Calculated properties

Crystal, Space group, Theory, Volume of the unit cell [Å³], Number of formula units Z
AgAlSe2, No. 140, PBEsol, 328.8, 4